First-principles data

We ran HSE06 on HgPb$_{3}$Se$_{5}$Sn [No. 160] and found that its unit cell volume (hexagonal axes) is 828.4 Å³ and its number of formula units Z is 3.